Zr5Pd9P7 (Amm2), (102)-oriented surface, terminated by PdP over 2 P and, on the other side, terminated by Pd2P4 over 2 Zr by r²SCAN -> average surface energy 1.28 J/m², directionally averaged mean tensile surface stress f 2.4 N/m
half-Heusler TiNiSn by optB86b-vdW -> theoretical VBM–CBM gap 0.46 eV
amorphous H40Si30N20O10 at 2.102 g/cm³ by r2SCAN+rVV10 (remark: a learned potential made the glass) -> pressure 3.2 GPa
cubic Co2FeSi(110)/cubic Cu3VS4(110) interface by r2SCAN+rVV10 with HSE06 band edges (remark: this method failed a lab check: a barrier's change between two metals on one substrate) -> φBn 0.814 eV, φBp 1.19 eV